Computed values

DFT-r2SCAN predicts that Zn3P2 (Ia-3) has a V$_{zz}$ at the Zn nucleus of 7.05 ×10²¹ V/m², a Zn quadrupolar asymmetry parameter η$_Q$ of 0.68, a Zn quadrupolar coupling magnitude of 20.8 MHz and a frequency of the uppermost Zn NQR line of 5.80 MHz.

DFT-r2SCAN gives grossite monocalcium dialuminate a single-crystal elastic constant C11 of 246 GPa, a single-crystal elastic constant C12 of 75.4 GPa, a single-crystal elastic constant C13 of 53.3 GPa, a single-crystal elastic constant C22 of 193 GPa, a single-crystal elastic constant C23 of 90.2 GPa and a single-crystal elastic constant C33 of 246 GPa.

r2SCAN+rVV10 with HSE06 band edges predicts that a barium monovacancy in barium bismuth oxide Ba$_4$Bi$_2$O (I4mm) (4b position, fractional coordinates 0, 0.5, 0.16, optimal growth conditions for forming the defect) (remark: further charges may be stable) has a formation energy in the -1 charge state with the Fermi level at the valence band maximum of 1.61 eV and a formation energy in the -2 charge state with the Fermi level at the valence band maximum of 1.70 eV.

DFT-r2SCAN predicts that Hg$_2$As$_3$P (Pc) has a calculated density of 6.91 g/cm3 and an atomisation energy per atom of 2.12 eV per atom.

DFT-r2SCAN predicts that Zn$_3$Sb$_4$O$_6$F$_6$ (I$\bar{4}$3m) has an O 2p PDOS per atom integrated over occupied states of 5.1, a mean energy of the filled oxygen 2p states measured from the valence band edge of -2.92 eV, a F 2p PDOS per atom integrated over occupied states of 5.8 and a mean energy of the filled fluorine 2p states measured from the valence band edge of -2.64 eV.

DFT-HSE06 predicts that the potassium lithium aluminum phosphide K$_2$LiAlP$_2$ (Ibam) has an electronic contribution to the dielectric constant of 5.23, a refractive index of 2.29, a n$_{max}$ − n$_{min}$ of 0.274, a sub-bandgap reflectance of 0.153 and an electronic contribution to the polarizability of 19.3 Å³ per formula unit.

r2SCAN+rVV10 gives C18H16FN (P-1) a mean atoms-in-molecules (AIM) basin volume for C of 10.0 Å³, a mean atoms-in-molecules (AIM) basin volume for H of 6.5 Å³, a mean atoms-in-molecules (AIM) basin volume for N of 12.2 Å³ and a mean atoms-in-molecules (AIM) basin volume for F of 15.6 Å³.

r2SCAN+rVV10 with HSE06 band edges predicts that the BN/WTeS vdW heterojunction (remark: this method failed a lab check: barrier for holes) has a barrier height for holes going from WTeS to BN of 0.649 eV.

DFT-r2SCAN predicts that the (11-20) surface of HgZnSSe (R3m) (8.1 Å film) has a surface ionisation energy of 5.91 eV.

DFT-r2SCAN gives ScFeRhIr (F-43m) a total magnetic moment per atom of 1.18 μ_B/atom.

r2SCAN+U predicts that RbCoSe$_2$O$_8$ (P$\bar{1}$) has an effective hole mass along a direction 2 degrees from the crystallographic b axis of 4.2 mₑ, a hole effective mass m$_h$* at 14° to the [101] axis of 5.4 mₑ and an effective mass of holes at 21° to the bc-plane normal of 8.2 mₑ.

SG4 gives HfCu$_2$ intermetallic (P6/mmm) ((0001) in-plane biaxial strain of +2.25%) a lowest zone-center optical phonon frequency (negative if imaginary) of 111.3 cm⁻¹.

DFT-r2SCAN predicts that the neptunium iridium aluminum silicide NpIrAl$_4$Si$_2$ (P4/mmm) has a Fermi-level DOS projected onto Np 6d orbitals (per eV per Np atom) of 0.27, a Fermi-level DOS projected onto Np 5f orbitals (per eV per Np atom) of 0.63, a Fermi-level DOS projected onto Ir 5d orbitals (per eV per Ir atom) of 0.068, a Fermi-level DOS projected onto Al 3p orbitals (per eV per Al atom) of 0.17 and a Fermi-level DOS projected onto Si 3p orbitals (per eV per Si atom) of 0.13.

r2SCAN with HSE06 band edges gives Au$_3$Ba/Al$_2$O$_3$ (remark: a learned potential made the glass; doubtful) a Schottky barrier to the valence band of 4.91 eV.

DFT-PBEsol predicts that Eu2Zn2GeSn (P-6m2) (remark: without LO-TO splitting) has an ω$_{max}$(Γ) of 221 cm⁻¹.

DFT-r2SCAN gives ScRhAl (Pnma) a worst-axis ρ$_{0λ}$ of 44.8 ×10⁻¹⁶ Ω m².

G0W0@r2SCAN, before the exciton predicts that the lanthanum titanium oxide La$_2$Ti$_4$O$_{11}$ (P6$_3$) has a theoretical fundamental gap from G0W0 without electron–hole interaction of 3.90 eV.

DFT-r2SCAN predicts that the calcium rhodium phosphide Ca$_2$Rh$_3$P$_2$ (C2/m) has an average Ca Bader charge of 1.37 e, an average Rh Bader charge of -0.52 e and an average P Bader charge of -0.60 e.

optB88-vdW gives the hafnium zirconium nitride HfZr$_2$N (Immm) a theoretical band gap E$_g$ of 0.00 eV.

DFT-r2SCAN predicts that the lanthanum silver telluride LaAgTe (P4/nmm) (ε_[100] = +0.75%, uniaxial) has a lowest zone-center optical phonon frequency (negative if imaginary) of 33.63 cm⁻¹.

r2SCAN+U predicts that the manganese hafnium tin oxide MnHfSnO$_6$ (P4$_2$nm) (evaluated at temperature T = 300 K) has a cutoff frequency for 50% of the phonon heat transport in 100 nm grains of 97 cm⁻¹ and a cutoff frequency for 90% of the phonon heat transport in 100 nm grains of 245 cm⁻¹.

DFT-r2SCAN gives ZnBe$_2$SSe$_2$ (Cmc2$_1$) a ΔH$_f$ of -0.97 eV per atom.

DFT-r2SCAN gives NaMoO2 (R-3m) a calculated density of 5.97 g/cm3, an atomisation energy per atom of 4.92 eV per atom and a Fermi-level density of states of 0.109 per eV per atom.

r2SCAN + spin-orbit coupling predicts that free holes in lanthanum bismuth oxide La$_3$BiO$_7$ (Cmcm) has a 900 K Seebeck coefficient when doped to 1e+18 carriers per cubic centimeter of 762 μV K⁻¹, a 900 K Seebeck coefficient when doped to 1e+19 carriers per cubic centimeter of 564 μV K⁻¹, a 900 K Seebeck coefficient when doped to 1e+20 carriers per cubic centimeter of 366 μV K⁻¹ and a 900 K Seebeck coefficient when doped to 1e+21 carriers per cubic centimeter of 176 μV K⁻¹.